First-principles data

## orthorhombic TlNpSbO6 [Imma]
r2SCAN meta-GGA results
energy above hull (E$_{hull}$): 12 meV/atom
cohesive energy (E$_{coh}$): 4.98 eV/atom
mass per unit volume: 7.15 g cm⁻³
formation energy with SOC: -2.091 eV/atom

## Y$_{2}$MnS$_{4}$ [Fd-3m, #227]
DFT (PBEsol) results
enthalpy of formation: -1.64 eV/atom

## Al$_{8}$SiO$_{14}$ [Pmc2$_{1}$, #26]
r2SCAN meta-GGA results
Λ at κ$_{cum}$/κ$_{L}$ = 0.5 (r2SCAN phonon BTE, 300 K): 24.8 nm
fractional four-phonon contribution to the inverse lifetime of heat-carrying phonons at 300 K from Boltzmann transport theory at the r2SCAN level: 5.0 %

## LaBi$_{3}$S$_{6}$ [P2$_{1}$/m, #11], neutral missing Bi atom, bismuth chemical potential at its upper limit
r2SCAN+rVV10 results
E$_{form}$: 3.15 eV

## Cs2NpO4(O2) [Immm]
r2SCAN meta-GGA results
cell volume per atom: 21.6 Å3/atom

## TlCaBrCl$_{2}$ [Cmcm, #63]
r2SCAN+rVV10 results
barycentre of the filled part of the Cl 3p band referenced to the valence band edge E$_{v}$: -1.73 eV

## Ba2ZnAl [R3m]
HSE06 hybrid DFT results
cell volume per atom: 42.6 Å3/atom

## CuNbS$_{3}$ [Pnma, #62], Nb self-interstitial
HSE06 hybrid DFT results
remark: further charges may be stable
(4+/3+) transition level above the valence band: 0.35 eV
(4+/3+) transition level below the conduction band: 0.67 eV

## CaRhIrP2 [P3221]
r2SCAN + SOC results
r²SCAN energy gap with spin-orbit interaction: 0.32 eV

## AgCu6VMo5O24 [P1]
r2SCAN+U results
remark: the magnetic order is undecided
max. atomic moment: 0.75 μB
magnetisation μ$_{0M}$: 0.05 T
energetic preference for ferromagnetism over the lowest-lying alternative ordering: -1 meV per magnetic atom

## monoclinic Ca3La2PuN6 [C2/m]
r2SCAN meta-GGA results
V$_{zz}$(La): 13.1 ×10²¹ V/m²
η$_{Q}$(La): 0.39
La quadrupolar coupling magnitude: 65.2 MHz
highest zero-field quadrupole resonance frequency of the La nuclei: 13.8 MHz

## ordered Hf$_{0.5}$Zr$_{0.5}$O$_{2}$ [I4$_{1}$md, #109]
r2SCAN meta-GGA results
compression modulus: 220 GPa

## NaBaB$_{5}$O$_{9}$ [P2$_{1}$/c, #14]
r2SCAN meta-GGA results
K/G: 1.47
longitudinal wave velocity: 4.65 km/s
transverse speed of sound: 2.78 km/s
Debye velocity: 3.08 km/s
Debye temperature T$_{D}$: 403 K
glass limit of κ$_{lat}$: 1.1 W/m-K

## CoCrO4·H2O [C2/c]
r2SCAN+U shifted to the HSE06 gap results
E$_{onset}$ (direct absorption, α = 1/μm): 2.97 eV
theoretical onset–gap separation (E$_{onset}$ − E$_{gap}$): 0.19 eV
E$_{onset}$ (direct absorption, α = 10/μm): 3.13 eV
α$_{dir}$(589 nm): 0.00 per μm
ideal solar cell efficiency for a 0.5 μm thick absorber with direct absorption only: 4.6 %

## Li$_{2}$ZrTeO$_{6}$ [R3, #146]
r2SCAN meta-GGA results
mean force-constant self-term for Li: 57 N/m
mean force-constant self-term for Zr: 352 N/m
mean force-constant self-term for Te: 747 N/m
mean force-constant self-term for O: 226 N/m

## Pb$_{4}$CdS$_{3}$Se$_{2}$ [I4mm, #107], under biaxial strain of +1.5% in the (110) plane
MACE-MPA-0 (machine-learned potential) results
total energy per atom referenced to zero strain: 3.943 meV/atom
mean in-plane normal stress in the tension-positive convention: 1.461 GPa